We ran DD-RSH-CAM on Te vacancy in CaTe2 (Pa-3) and found that its charge-state transition level (+2/0) referenced to the VBM is 0.42 eV and its charge-state transition level (+2/0) under the CBM is 2.54 eV.
When ZrHf$_3$CN$_3$ (I4mm) is calculated with DFT-HSE06, the electronic density of states near the Fermi level (within about 0.2 eV) is 0.217 states/eV per atom.
We ran DFT-r2SCAN on IrZrBiO$_6$ (P-31c) and found that its Pugh ratio (K/G) is 2.49, its longitudinal sound velocity is 5.16 km s⁻¹, its transverse sound velocity is 2.64 km s⁻¹, its v$_m$ is 2.96 km s⁻¹, its Debye temperature is 370 K and its minimal lattice thermal conductivity (k$_{min}$) is 1.0 W m⁻¹ K⁻¹.
We ran DFT-r2SCAN on Co$_4$Lu$_3$Y (Cm) and found that its mean Y–neighbor distance (7 nearest neighbors) is 2.906 Å and its mean Lu–neighbor distance (7 nearest neighbors) is 2.882 Å.